1. Ga$_{7}$Au$_{4}$La$_{3}$ in C2/m, no. 12: r2SCAN formation energy -0.70 eV/atom
2. AlIn$_{2}$Ag$_{8}$ in C2/m, no. 12: r2SCAN formation energy -0.02 eV/atom